Computed values

formula, space group, case, functional, result
Y₂BiO₂, "I4/mmm, #139", T = 600 K, r2SCAN meta-GGA, median group velocity of heat-carrying phonons along the direction of highest thermal conductivity 2.2 km/s; median lifetime of heat-carrying phonons along the direction of highest thermal conductivity 0.69 ps
CrTeSe4, C2/m, at 300 K, r2SCAN+rVV10, "median phonon group velocity (heat-carrying modes, minimum-κ direction) 0.86 km/s; median τph (heat carriers, lowest-κ direction) 41 ps"
SnSbO₄, "Cmmm, #65", T = 300 K, r2SCAN meta-GGA, median heat-carrier speed 3.2 km/s
SbOSe, "C2, #5", T = 300 K, r2SCAN+rVV10, "median phonon group velocity (heat-carrying modes, minimum-κ direction) 0.99 km/s; median τph (heat carriers, lowest-κ direction) 6.4 ps"
CaPt(BO₃)₂, "R-3, #148", T = 300 K, r2SCAN meta-GGA, "median phonon group velocity (heat-carrying modes, minimum-κ direction) 2.2 km/s; median τph (heat carriers, lowest-κ direction) 23 ps"
tungsten tetrabromide oxide (WOBr₄), "I4, #79", T = 600 K, r2SCAN+rVV10, median group velocity of heat-carrying phonons along the direction of highest thermal conductivity 3.2 km/s; median lifetime of heat-carrying phonons along the direction of highest thermal conductivity 1.7 ps
InMoO₄, "C2/c, #15", T = 300 K, r2SCAN+U, "median phonon group velocity (heat-carrying modes, minimum-κ direction) 1.8 km/s; median τph (heat carriers, lowest-κ direction) 5.2 ps"
Cs₃Mg₂Cl₇, "I4/mmm, #139", T = 300 K, r2SCAN+rVV10, median group velocity of heat-carrying phonons along the direction of highest thermal conductivity 1.6 km/s; median lifetime of heat-carrying phonons along the direction of highest thermal conductivity 3.6 ps
Bi₂AsS₂, "C2/m, #12", T = 600 K, r2SCAN+rVV10, "median phonon group velocity (heat-carrying modes, minimum-κ direction) 0.99 km/s; median τph (heat carriers, lowest-κ direction) 12 ps"
PbHfS₃, "Pnma, #62", T = 300 K, r2SCAN+rVV10, "median phonon group velocity (heat-carrying modes, minimum-κ direction) 1.0 km/s; median τph (heat carriers, lowest-κ direction) 26 ps"
RhSiTe3, R-3, at 600 K, r2SCAN+rVV10, "median phonon group velocity (heat-carrying modes, minimum-κ direction) 1.1 km/s; median τph (heat carriers, lowest-κ direction) 56 ps"
BaY2O4, Pnma, at 300 K, r2SCAN meta-GGA, median group velocity of heat-carrying phonons along the direction of highest thermal conductivity 2.1 km/s; median lifetime of heat-carrying phonons along the direction of highest thermal conductivity 5.5 ps
MgCo₃MnO₈, "C2, #5", T = 300 K, r2SCAN+U, "median phonon group velocity (heat-carrying modes, minimum-κ direction) 2.4 km/s; median τph (heat carriers, lowest-κ direction) 13 ps"
MgHgS₂, "Pmc2₁, #26", T = 300 K, r2SCAN meta-GGA, median group velocity of heat-carrying phonons along the direction of highest thermal conductivity 2.1 km/s; median lifetime of heat-carrying phonons along the direction of highest thermal conductivity 3.1 ps
Sr₂Bi₂O₂Se₃, "C2/m, #12", T = 600 K, r2SCAN meta-GGA, median group velocity of heat-carrying phonons along the direction of highest thermal conductivity 1.3 km/s; median lifetime of heat-carrying phonons along the direction of highest thermal conductivity 1.7 ps
platinous nitrate (Pt(NO₃)₂), "P2₁/c, #14", T = 300 K, r2SCAN+rVV10, median group velocity of heat-carrying phonons along the direction of highest thermal conductivity 2.0 km/s
copper hydrogen selenite (Cu(HSeO₃)₂), "P2₁/c, #14", T = 300 K, r2SCAN+rVV10, median heat-carrier speed 2.0 km/s
BaFe₂(PO₄)₂, "P1, #1", T = 600 K, r2SCAN+U, median group velocity of heat-carrying phonons along the direction of highest thermal conductivity 2.1 km/s; median lifetime of heat-carrying phonons along the direction of highest thermal conductivity 1.7 ps
CuBr2, C2/m, at 300 K, r2SCAN+rVV10, "median phonon group velocity (heat-carrying modes, minimum-κ direction) 0.93 km/s; median τph (heat carriers, lowest-κ direction) 17 ps"
K₂SiP₂, "Ibam, #72", T = 600 K, r2SCAN+rVV10, median group velocity of heat-carrying phonons along the direction of highest thermal conductivity 3.5 km/s; median lifetime of heat-carrying phonons along the direction of highest thermal conductivity 1.2 ps
triclinic niobium trisulphide, -, T = 600 K, r2SCAN+rVV10, "median phonon group velocity (heat-carrying modes, minimum-κ direction) 1.5 km/s; median τph (heat carriers, lowest-κ direction) 33 ps"
SiSe2, P21/c, at 300 K, r2SCAN+rVV10, median group velocity of heat-carrying phonons along the direction of highest thermal conductivity 1.2 km/s; median lifetime of heat-carrying phonons along the direction of highest thermal conductivity 12 ps
Sc2Te3, P21/m, at 600 K, r2SCAN+rVV10, median group velocity of heat-carrying phonons along the direction of highest thermal conductivity 1.4 km/s; median lifetime of heat-carrying phonons along the direction of highest thermal conductivity 8.8 ps
mercury(I) tungstate (Hg₂WO₄), "C2/c, #15", T = 600 K, r2SCAN+rVV10, "median phonon group velocity (heat-carrying modes, minimum-κ direction) 0.88 km/s; median τph (heat carriers, lowest-κ direction) 6.1 ps"
CuGeF₆, "P-1, #2", T = 300 K, r2SCAN meta-GGA, median group velocity of heat-carrying phonons along the direction of highest thermal conductivity 2.2 km/s; median lifetime of heat-carrying phonons along the direction of highest thermal conductivity 5.2 ps
NaCd2Zn2P3, R-3m, at 300 K, r2SCAN meta-GGA, median group velocity of heat-carrying phonons along the direction of highest thermal conductivity 1.7 km/s; median lifetime of heat-carrying phonons along the direction of highest thermal conductivity 6.7 ps
Yb(SeO₃)Cl, "Pnma, #62", T = 300 K, r2SCAN meta-GGA, median group velocity of heat-carrying phonons along the direction of highest thermal conductivity 2.2 km/s; median lifetime of heat-carrying phonons along the direction of highest thermal conductivity 4.2 ps
Mg₃(BO₃)F₃, "P6₃/m, #176", T = 600 K, r2SCAN meta-GGA, "median phonon group velocity (heat-carrying modes, minimum-κ direction) 2.9 km/s; median τph (heat carriers, lowest-κ direction) 3.8 ps"
CuPtTeO₆, "C2/c, #15", T = 300 K, r2SCAN meta-GGA, median group velocity of heat-carrying phonons along the direction of highest thermal conductivity 2.3 km/s; median lifetime of heat-carrying phonons along the direction of highest thermal conductivity 14 ps
LiTaO₂, "P6₃/mmc, #194", T = 600 K, r2SCAN meta-GGA, median group velocity of heat-carrying phonons along the direction of highest thermal conductivity 3.0 km/s; median lifetime of heat-carrying phonons along the direction of highest thermal conductivity 4.2 ps
cesium indium diphosphate (CsInP₂O₇), "P2₁/c, #14", T = 300 K, r2SCAN meta-GGA, median heat-carrier speed 1.6 km/s
manganese(III) orthophosphate (MnPO₄), "C2/c, #15", T = 300 K, r2SCAN+U, median group velocity of heat-carrying phonons along the direction of highest thermal conductivity 3.5 km/s; median lifetime of heat-carrying phonons along the direction of highest thermal conductivity 7.9 ps